First-principles data

InIrO4 in P2/c
functional: HSE06
calculated Eg^dir: 0.81 eV

MnTiGeO6 in P42nm
functional: HSE06
calculated Eg^dir: 2.26 eV

Ba2Sr(BO3)2 in R-3m
functional: HSE06
calculated Eg^dir: 5.21 eV
calculated energy gap including spin-orbit interaction: 5.21 eV

LaAc(BO3)2 in C2/c
functional: HSE06
calculated Eg^dir: 6.53 eV
calculated energy gap including spin-orbit interaction: 6.23 eV
calculated direct gap Eg,dir with spin-orbit coupling included: 6.53 eV